DFT results

Compound  Symmetry  Case  Theory  Remark  Result
B2NP  No. 115  under 4 GPa  r2SCAN  -  (V − V_0)/V_0 -1.615 %
Ti4Nb2C3As3  No. 15  -  r2SCAN  -  plasma frequency 2.74 eV; v_F,rms 3.17 ×10⁵ m/s; ρλ 21.6 ×10⁻¹⁶ Ω m²; minimum plasma energy ħω_p 2.32 eV; ħω_p (max) 2.93 eV; ρ × λ (best axis) 18.4 ×10⁻¹⁶ Ω m²
MnCrVS4  No. 8  evaluated at temperature T = 600 K  r2SCAN  -  force from third-order IFCs as % of that from second-order IFCs at classical thermal displacements 26; percentage contribution of four-phonon processes to the scattering of heat-carrying phonons 17; 100 × κ_C/(κ_P + κ_C) 15
dolomite CaMg(CO3)2  -  -  r2SCAN  -  (∂E_g/∂T)_V at 300 K -1.23 meV/K; electron-phonon zero-point renormalization of the band gap (fixed lattice) -1125 meV; constant-volume vibrational band-gap renormalisation at 300 K -1325 meV
ZrFeIrAl  No. 216  -  r2SCAN  -  effective mass of electrons 0.66 m₀
6H-PbI2  No. 156  -  r²SCAN+rVV10  -  m_h (∥ ab) 1.4 m₀; c-axis hole effective mass 0.86 m₀
CaAu2Zn2Ga  P-3m1  -  r2SCAN  -  ρλ along the worst axis 18.0 ×10⁻¹⁶ Ω m²
chalcopyrite CdSiAs2  I-42d  electrons  r²SCAN + SOC  -  S at carrier concentration 1e+18 cm⁻³ and T = 600 K -273 uV/K; S at carrier concentration 1e+19 cm⁻³ and T = 600 K -121 uV/K; S at carrier concentration 1e+20 cm⁻³ and T = 600 K -124 uV/K
V2PdGa  No. 123  -  r2SCAN  -  principal component of the electric field gradient at the vanadium site -2.04 ×10²¹ V/m²; η_Q(V) 0.60; magnitude of e²qQ/h at the V site 2.56 MHz; highest NQR transition frequency for V 0.528 MHz; principal component of the electric field gradient at the palladium site -10.9 ×10²¹ V/m²; η_Q(Pd) 0.00
Ru2InP  Pmmn  -  r2SCAN  -  real part of the dielectric constant at a wavelength of 633 nm 6.2; ε_2 at 633 nm 13
Al2S3  No. 109  -  HSE06  -  magnetization M 0.00 Bohr magnetons per atom
YScP2  No. 123  -  r2SCAN  -  plasma frequency 1.91 eV; v_F,rms 5.75 ×10⁵ m/s; ρλ 80.8 ×10⁻¹⁶ Ω m²; minimum plasma energy ħω_p 1.79 eV; ħω_p (max) 2.13 eV; ρ × λ (best axis) 67.1 ×10⁻¹⁶ Ω m²
VCoRuAl  No. 216  -  r2SCAN  -  rigidity modulus 103 GPa; Young's modulus E 267 GPa; transverse contraction ratio 0.30; mass per unit volume 7.85 g/cm³; bulk modulus of elasticity 219 GPa; universal anisotropy index A^U 0.55
ZrRh2Au  No. 123  -  r2SCAN  -  unscreened free-electron (Drude) plasma energy 4.31 eV; minimum unscreened plasma energy over polarizations 4.04 eV; lowest plasmon energy ħω_pl 12.53 eV; solar absorptivity of the opaque material 44 %; visible light transmission (VLT) through a 10 nm film 11 %; energy width ΔE of the hyperbolic window 0.00 eV
Y2NiPt  P21/m  -  r2SCAN  -  σ_abs/V for a small spherical nanoparticle in water at λ = 400–700 nm 18 μm²/μm³; σ_abs/V for a small spherical nanoparticle in water at λ = 700–1350 nm 5.5 μm²/μm³
La2GaSbO7  No. 74  -  r2SCAN  -  average Bader charge of La 2.16 e; average Bader charge of Ga 2.00 e; average Bader charge of Sb 3.04 e; average Bader charge of O -1.34 e
Sr4Cd2BiSb3  No. 8  -  r2SCAN  -  effective mass of electrons 0.12 m₀
Ca7SnN6  Ibam  at 300 K  r2SCAN  -  κ_L ∥ a (within one 100 nm grain) 2.3 W/mK; lattice thermal conductivity along the b axis within a single 100 nm grain 2.5 W/mK; κ_L ∥ c (within one 100 nm grain) 2.1 W/mK
Fe6PtPdNi2  P4mm  -  HISS  -  magnetization M 2.06 Bohr magnetons per atom
Ti6TaIn5  No. 65  -  r2SCAN  -  density of states at the Fermi level 0.52 per eV per atom
InBi  Immm  -  r²SCAN+rVV10  -  bulk modulus B 51 GPa
SrLaO2Br  No. 63  -  r2SCAN  -  La–O nearest-neighbor distance 2.30 angstrom; Sr–O nearest-neighbor distance 2.42 angstrom; Sr–Br nearest-neighbor distance 3.63 angstrom
non-crystalline La18.18Si18.18O63.64  -  Na_i center, site average, Fermi energy at the valence-band edge, relative to body-centred cubic sodium  r2SCAN  the same calculation in HSE06 failed its lab check; a learned potential made the glass  E_form for charge state +1 -3.36 eV; E_form for charge state 0 0.79 eV
WO3  No. 129  -  r2SCAN  -  electron effective mass m_n* (density of states) 1.5 m₀; N_c at 300 K 4.4e+19 cm^-3; energy separation between the two lowest conduction bands 0.97 eV; m_h* 1.6 m₀; DOS effective mass m*_DOS (holes) 4.7 m₀; effective density of states in the valence band at 300 K 2.5e+20 cm^-3
Ba3InSb2O9  No. 164  -  r2SCAN  -  bulk modulus B 144 GPa
Sr3Cu2Ga9  No. 71  -  r2SCAN  -  unscreened free-electron (Drude) plasma energy 3.70 eV; minimum unscreened plasma energy over polarizations 2.97 eV; lowest plasmon energy ħω_pl 12.93 eV; −ε′/ε″ (633 nm) 0.19; solar absorptivity of the opaque material 36 %; visible light transmission (VLT) through a 10 nm film 18 %
Tl3CaCdTa3O14  No. 15  -  G0W0 from r²SCAN  -  calculated E_g^QP (G₀W₀) 2.82 eV
MgCN2  No. 166  Al_Mg center, optimal growth conditions for forming the defect  r²SCAN with HSE06 band edges  -  formation energy (E_F = E_g/2) 2.17 eV
ilmenite CdTiO3  No. 148  -  r²SCANh, of the electrons alone, at long wavelengths  -  birefringence δ 0.153; refraction index 2.204
CdInPS  R3m  -  r²SCAN + SOC  -  thermoelectric power of the undoped crystal at 600 K with density-of-states scattering -964 uV/K; thermoelectric power of the undoped crystal at 900 K with density-of-states scattering -640 uV/K
Ca3ZrSi2O9  P21/c  -  r²SCAN0  -  calculated electronic band gap 7.54 eV
dolomite-type BaTi(BO3)2  R-3  at 300 K  r2SCAN  -  κ_L ∥ a (within one 100 nm grain) 3.2 W/mK; lattice thermal conductivity along the b axis within a single 100 nm grain 3.2 W/mK; κ_L ∥ c (within one 100 nm grain) 0.82 W/mK